Computed values

Crystal & Symmetry & System & Theory & Remark & Result & expt. \\
\hline
orthorhombic CuO & #66 & - & DFT (r2SCAN) & - & net magnetization 0.00 T & - \\
zinc-blende BP & F-43m & +2.25% shear strain between [110] and [001] & GFN1-xTB (tight binding) & doubtful & conduction-band effective mass 0.52 m0 & unstrained BP (zincblende, F-43m): electron mass = 0.67 m_e (300 K) \\